DFT results

MoBO3 (R-3c, No. 167), temperature: 300 by Boltzmann equation in r²SCAN+U (remark: without scattering by spins) => average κ_lat (r2SCAN+U, 300 K) 37.6 W m-1 K-1, smallest principal value of the lattice thermal conductivity tensor at 300 K from the Boltzmann transport equation with r²SCAN+U 34.41 W m-1 K-1, ratio of κph along the most conductive direction to that along the least conductive (300 K, Boltzmann equation, r²SCAN+U) 1.14
MnCo2NiAg4O8 (P2/m, No. 10), temperature: 300 by Boltzmann equation in r²SCAN+U (remark: without scattering by spins) => average κ_lat (r2SCAN+U, 300 K) 32.8 W m-1 K-1, smallest principal value of the lattice thermal conductivity tensor at 300 K from the Boltzmann transport equation with r²SCAN+U 25.95 W m-1 K-1, ratio of κph along the most conductive direction to that along the least conductive (300 K, Boltzmann equation, r²SCAN+U) 1.54
MnCo2MgO6 (R3, No. 146), temperature: 300 by Boltzmann equation in r²SCAN+U (remark: without scattering by spins) => average κ_lat (r2SCAN+U, 300 K) 33.1 W m-1 K-1, smallest principal value of the lattice thermal conductivity tensor at 300 K from the Boltzmann transport equation with r²SCAN+U 32.40 W m-1 K-1, ratio of κph along the most conductive direction to that along the least conductive (300 K, Boltzmann equation, r²SCAN+U) 1.07
delafossite CuScO2 (R-3m), temperature: 300 by Boltzmann equation in r²SCAN+U => average κ_lat (r2SCAN+U, 300 K) 24.5 W m-1 K-1, smallest principal value of the lattice thermal conductivity tensor at 300 K from the Boltzmann transport equation with r²SCAN+U 20.63 W m-1 K-1, ratio of κph along the most conductive direction to that along the least conductive (300 K, Boltzmann equation, r²SCAN+U) 1.57, mean fractional linewidth ⟨Γ/ω⟩ at T = 300 K from the r2SCAN+U phonon Boltzmann equation 1.60 %, relative contribution of phonon coherences to the lattice thermal conductivity at 300 K (BTE, r2SCAN+U) 0.62 %